formula, space group, case, functional, remark, result
BeZnGe2N4, I-4, -, DFT-PBEsol, -, effective mass of electrons 0.25 m₀
Ta3Ir5, Cmmm, "neutral Ta vacancy (next to 8 Ir and 4 Ta), 32-atom cell, Ir-rich", SevenNet-0 (machine-learned potential), -, defect formation energy -0.1 eV
Li14MnCuO9, "P3, no. 143", "neutral Li-site vacancy (site 4 of 6), 25-site supercell", hybrid DFT (HSE06), -, electronic DOS in a window of about ±0.4 eV centered on the Fermi energy 0.033 states/eV per atom; spin polarization around the Fermi energy 48.72 %; net magnetic moment of the simulation cell (spin only) 3 Bohr magnetons; largest local spin magnetic moment μ_spin 2.479 Bohr magnetons
PdAs2, "C2/c, no. 15", evaluated at temperature T = 300 K, DFT (r2SCAN), -, median heat-carrier MFP 130 nm; thermal-conductivity-weighted median phonon group velocity 2.4 km/s; median relaxation time τ of the heat carriers 49 ps
C11H14BCoF4, Cc, -, r²SCAN+rVV10, -, E(VB) − E(VB−1) 0.00 eV
CuAuAl2, "Pmm2, no. 25", -, DFT (r2SCAN), -, 44 component of the elastic stiffness tensor in Voigt notation 66.8 GPa; 55 component of the elastic stiffness tensor in Voigt notation 49.2 GPa; 66 component of the elastic stiffness tensor in Voigt notation 51.0 GPa
AgRu, R-3m, "(11-20) surface, 9.5 Å film", DFT (LDA), -, electronic DOS in a window of about ±0.2 eV centered on the Fermi energy 1.459 states/eV per atom
Li5ReN4, "Pmmn, no. 59", -, DFT (r2SCAN), -, V/N 11 Å^3/atom
FePd2Cu(100), "I4/mmm, no. 139", 7.8 Å thick film, DFT (r2SCAN), -, electronic DOS in a window of about ±0.2 eV centered on the Fermi energy 0.657 states/eV per atom; spin polarization around the Fermi energy -58.51 %; largest local spin magnetic moment μ_spin 3.502 Bohr magnetons
K2InBiI6, "R-3, no. 148", -, DFT-PBEsol, doubtful, static dielectric constant 17
ZnMn3O6, "P21/c, no. 14", -, r²SCAN+U, -, electron density-of-states effective mass 5.5 m₀; effective DOS N_c (T = 300 K) 3.2e+20 cm^-3; energy difference from the first conduction band to the next with the same spin 0.11 eV; m_h 5.4 m₀; valence band DOS mass 12 m₀; effective density of states in the valence band at 300 K 1e+21 cm^-3
Mo3S4(10-1), "P-1, no. 2", 2 S termination above Mo, DFT (r2SCAN), -, azimuthally averaged tensile surface stress 0.9 N/m
TaCuSi, I4/mmm, -, DFT (r2SCAN), -, V/N 14 Å^3/atom
TcB3O8, "Pna21, no. 33", -, r²SCAN+rVV10, -, ΔE_f -2.1 eV atom⁻¹
Y2Ni2Pt, "Immm, no. 71", -, DFT (r2SCAN), -, V/N 18 Å^3/atom
IrPS, P213, -, DFT (r2SCAN), -, V/N 15 Å^3/atom
Y9Sn4Se10, Cmmm, -, "r²SCAN, for the best-conducting or the mean polarisation", above a zero of ε1 at 1.24 eV that is too damped to count, energy of the lowest-lying plasmon mode for the most conducting or the mean polarization 16.09 eV
Sr2Ir4GaSn3, "P-4m2, no. 115", -, DFT (r2SCAN), -, strontium electric field gradient (V_zz) 1.49 ×10²¹ V/m²; quadrupole asymmetry parameter for strontium 0.13; magnitude of C_Q(Sr) 11.0 MHz; highest zero-field quadrupole resonance frequency of the Sr nuclei 1.83 MHz; gallium electric field gradient (V_zz) -0.96 ×10²¹ V/m²; quadrupole asymmetry parameter for gallium 0.00
Y3AlO6, "Cmc21, no. 36", -, DFT (r2SCAN), -, NLO coefficient d_powder 0.63 pm/V; largest nonlinear optical coefficient d with fundamental and second harmonic polarised in the same direction 1.13 pm/V; Miller's delta 0.033 pm/V
AgAuF7, Pnma, -, r²SCAN shifted to the HSE06 gap, -, index of refraction along a at a wavelength of 589 nm 2.65; refractive index at 589 nm for light polarized along b 1.88; refractive index along the c axis at 589 nm 1.91
Ca2NpO5, "C2/c, no. 15", -, r²SCAN+U, -, calcium electric field gradient (V_zz) 2.08 ×10²¹ V/m²; quadrupole asymmetry parameter for calcium 0.34; magnitude of C_Q(Ca) 2.05 MHz; highest zero-field quadrupole resonance frequency of the Ca nuclei 0.434 MHz
RaSrSe2, "R-3m, no. 166", -, r²SCAN+rVV10, -, calculated E_g^dir (with SOC) 2.62 eV
LaYSn2, P4/mmm, on the lattice of LaYAl2, DFT (r2SCAN), -, "electronic DOS in a window of about ±0.2 eV centered on the Fermi energy 1.146 states/eV per atom; Fermi velocity averaged over the Fermi surface 3.229 10⁵ m/s; directionally averaged bare plasma frequency 4.246 eV; basal-plane Drude plasma energy ħω_p 4.240 eV; ħω_p,c 4.258 eV; directionally averaged resistivity–mean free path product 11.87 10⁻¹⁶ Ω m²"
CaAu2(SO4)4, C2/m, electrons, r²SCAN with spin–orbit coupling, "The electrons are so heavy that they may hop rather than move in bands, which the calculation assumes", Seebeck coefficient α for a doping density of 1e+18/cm³ at 300 K -751 μV K⁻¹; Seebeck coefficient α for a doping density of 1e+19/cm³ at 300 K -552 μV K⁻¹; Seebeck coefficient α for a doping density of 1e+20/cm³ at 300 K -353 μV K⁻¹; Seebeck coefficient α for a doping density of 1e+21/cm³ at 300 K -146 μV K⁻¹
ScAgCr2O8, I-4m2, -, PBEsol+DMFT, -, long-time d-shell moment in the paramagnet (maximum over sites) 0.000 Bohr magnetons; largest instantaneous d-shell moment m_inst 1.694 Bohr magnetons
V6Cr5Ir, "Immm, no. 71", -, DFT (r2SCAN), -, DOS at the Fermi level (SOC included) 0.58 per eV per atom; cohesive energy with SOC 4.47 eV atom⁻¹
YScPdAu, "Amm2, no. 38", -, DFT (r2SCAN), -, interband ε_2 at 0.5 eV 81; interband ε_2 at 0.75 eV 59; interband ε_2 at 1 eV 31; interband ε_2 at 1.25 eV 25; interband ε_2 at 1.5 eV 16; interband ε_2 at 2 eV 14
AuSbO3, "C2/m, no. 12", -, DFT (r2SCAN), -, ΔE_f -1.0 eV atom⁻¹
Nb2W2CN2, P1, -, HSEsol, doubtful: it includes the strain energy of another functional's geometry, ΔE vs. Imm2 order -19.53 meV atom⁻¹
Y5Sn3, "P63/mcm, no. 193", -, vdW-DF3-opt2, -, magnetization M 0.0 μB/atom
Ca2Y3Sn4, P21/c, 119Sn Mössbauer spectrum, DFT (r2SCAN), -, mean isomer shift δ with respect to CaSnO3 or SnO2 1.86 mm/s
CaAlAsO, "P63mc, no. 186", -, DFT (r2SCAN), -, lattice vibrational free energy at 50 K 51 meV atom⁻¹; lattice vibrational free energy at 100 K 49 meV atom⁻¹; lattice vibrational free energy at 200 K 37 meV atom⁻¹; lattice vibrational free energy at 298 K 16 meV atom⁻¹; lattice vibrational free energy at 600 K -87 meV atom⁻¹; lattice vibrational free energy at 1000 K -281 meV atom⁻¹